r²SCAN with the coupling to phonons run on Sc₄Pd₃Cu in P4/mmm, No. 123 finished: r2SCAN electronic specific heat coefficient γ, including any spin-orbit correction = 14.80 mJ/(mol K²)
r²SCAN with the coupling to phonons run on NiAl₂ in I4/mmm, No. 139 finished: r2SCAN electronic specific heat coefficient γ, including any spin-orbit correction = 3.40 mJ/(mol K²)
Eliashberg theory (on r²SCAN's linear response, with PBEsol's spin-orbit correction) run on La4GeTe3 in Cmmm finished: r2SCAN electronic specific heat coefficient γ, including any spin-orbit correction = 10.36 mJ/(mol K²), anisotropic Eliashberg Tc with the r2SCAN functional (incl. SOC correction, if any) = 0.0 K, electron-phonon coupling strength = 0.26, superconducting critical temperature Tc from the isotropic Eliashberg equations = 0.0 K, λ⟨ω²⟩ (r2SCAN, with any SOC correction) = 45 meV², ω_log (r2SCAN, with any SOC correction) = 11.9 meV
Eliashberg theory (on r²SCAN's linear response, with PBEsol's spin-orbit correction) run on WAlB MAB phase finished: r2SCAN electronic specific heat coefficient γ, including any spin-orbit correction = 1.58 mJ/(mol K²), anisotropic Eliashberg Tc with the r2SCAN functional (incl. SOC correction, if any) = 0.0 K, electron-phonon coupling strength = 0.24, superconducting critical temperature Tc from the isotropic Eliashberg equations = 0.0 K, λ⟨ω²⟩ (r2SCAN, with any SOC correction) = 336 meV², ω_log (r2SCAN, with any SOC correction) = 24.3 meV
r²SCAN with the coupling to phonons run on Sc₆Mg₂N in Fm3̄m, No. 225 finished: r2SCAN electronic specific heat coefficient γ, including any spin-orbit correction = 16.14 mJ/(mol K²)
Eliashberg theory (on r²SCAN's linear response, with PBEsol's spin-orbit correction) run on YSnGe in Cmcm, No. 63 finished: r2SCAN electronic specific heat coefficient γ, including any spin-orbit correction = 4.31 mJ/(mol K²), anisotropic Eliashberg Tc with the r2SCAN functional (incl. SOC correction, if any) = 0.8 K, electron-phonon coupling strength = 0.47, superconducting critical temperature Tc from the isotropic Eliashberg equations = 0.7 K, intrinsic London penetration depth from r²SCAN, with any correction for spin-orbit coupling = 46 nm, intrinsic coherence length ξ0 (r²SCAN, SOC-corrected where applicable) = 1007 nm
r²SCAN with the coupling to phonons run on Zr₃C₂S in P6₃/mmc, No. 194 finished: r2SCAN electronic specific heat coefficient γ, including any spin-orbit correction = 2.94 mJ/(mol K²)
r²SCAN with the coupling to phonons run on Y₂ScAlN in P4/mmm, No. 123, spin-orbit: if heavy finished: r2SCAN electronic specific heat coefficient γ, including any spin-orbit correction = 7.39 mJ/(mol K²)
Eliashberg theory (on r²SCAN's linear response, with PBEsol's spin-orbit correction) run on Sn₄Sb₃ in R3̄m, No. 166 finished: r2SCAN electronic specific heat coefficient γ, including any spin-orbit correction = 7.35 mJ/(mol K²), anisotropic Eliashberg Tc with the r2SCAN functional (incl. SOC correction, if any) = 0.5 K, electron-phonon coupling strength = 0.47, superconducting critical temperature Tc from the isotropic Eliashberg equations = 0.5 K, intrinsic London penetration depth from r²SCAN, with any correction for spin-orbit coupling = 43 nm, intrinsic coherence length ξ0 (r²SCAN, SOC-corrected where applicable) = 2017 nm
r²SCAN with the coupling to phonons run on TiAl₇ in P4/nmm, No. 129, spin-orbit: if heavy finished: r2SCAN electronic specific heat coefficient γ, including any spin-orbit correction = 10.67 mJ/(mol K²)
r²SCAN with the coupling to phonons run on Pd₅Ge in C2/m, No. 12 finished: r2SCAN electronic specific heat coefficient γ, including any spin-orbit correction = 8.92 mJ/(mol K²)
r²SCAN with the coupling to phonons run on antiperovskite La3InN in Pm-3m finished: r2SCAN electronic specific heat coefficient γ, including any spin-orbit correction = 6.85 mJ/(mol K²)
Eliashberg theory (on r²SCAN's linear response, with PBEsol's spin-orbit correction) run on PtGaSn in F4̄3m, No. 216 finished: r2SCAN electronic specific heat coefficient γ, including any spin-orbit correction = 3.21 mJ/(mol K²), anisotropic Eliashberg Tc with the r2SCAN functional (incl. SOC correction, if any) = 0.6 K, electron-phonon coupling strength = 0.47, superconducting critical temperature Tc from the isotropic Eliashberg equations = 0.6 K, intrinsic London penetration depth from r²SCAN, with any correction for spin-orbit coupling = 37 nm, intrinsic coherence length ξ0 (r²SCAN, SOC-corrected where applicable) = 1660 nm
r²SCAN with the coupling to phonons run on NbRh₇ in Fm3̄m, No. 225 finished: r2SCAN electronic specific heat coefficient γ, including any spin-orbit correction = 23.65 mJ/(mol K²)
r²SCAN with the coupling to phonons run on LiMgB₂ in R3m, No. 160, spin-orbit: if heavy finished: r2SCAN electronic specific heat coefficient γ, including any spin-orbit correction = 4.89 mJ/(mol K²)
Eliashberg theory (on r²SCAN's linear response, with PBEsol's spin-orbit correction) run on Th₂PbC in R3̄m, No. 166 finished: r2SCAN electronic specific heat coefficient γ, including any spin-orbit correction = 9.53 mJ/(mol K²), anisotropic Eliashberg Tc with the r2SCAN functional (incl. SOC correction, if any) = 3.5 K, electron-phonon coupling strength = 0.79, isotropic Eliashberg Tc (r2SCAN, SOC-corrected where applicable) = 3.0 K, intrinsic London penetration depth from r²SCAN, with any correction for spin-orbit coupling = 64 nm, intrinsic coherence length ξ0 (r²SCAN, SOC-corrected where applicable) = 133 nm